DFT results

rev-vdW-DF2 predicts that CaTaIr (space group P4/nmm) has a density of states N(E) averaged over approximately EF ± 0.2 eV of 0.657 states/eV per atom.
GGA-PBEsol gives MnCo7 (space group Fm-3m) (-1% biaxial strain in the (110) plane) a density of states N(E) averaged over approximately EF ± 0.2 eV of 1.389 states/eV per atom, a spin polarization ratio near the Fermi energy of -25.21 %, a largest on-site spin moment of 1.951 μ_B and an energy relative to the unstrained structure of 2.557 meV/atom.
vdW-DF-cx predicts that AgCu2AlTe4 (space group I-42m) has a density of states N(E) averaged over approximately EF ± 0.2 eV of 0.645 states/eV per atom.
rev-vdW-DF2 predicts that Ga4N3P (space group P3m1) has a density of states N(E) averaged over approximately EF ± 0.2 eV of 0.060 states/eV per atom.
r²SCAN predicts that Nb2Cu3 (space group I4/mmm) has a density of states N(E) averaged over approximately EF ± 0.2 eV of 0.610 states/eV per atom.
GGA-PBEsol predicts that the (100) Sr2Zr2Sb2OF2 surface (space group I4/mmm) (6.5 Å film) has a density of states N(E) averaged over approximately EF ± 0.2 eV of 0.443 states/eV per atom.
r²SCAN predicts that Hf3Te2 (space group I4/mmm) (+1.5% biaxial strain in the (001) plane, other dimensions held) has a density of states N(E) averaged over approximately EF ± 0.2 eV of 0.474 states/eV per atom.
r²SCAN gives Ni5GeSi (space group P4/mmm) (-1% biaxial strain in the (110) plane) a density of states N(E) averaged over approximately EF ± 0.2 eV of 0.244 states/eV per atom, an energy relative to the unstrained structure of 2.486 meV/atom and an average in-plane normal stress (+ tensile, − compressive) of -3.411 GPa.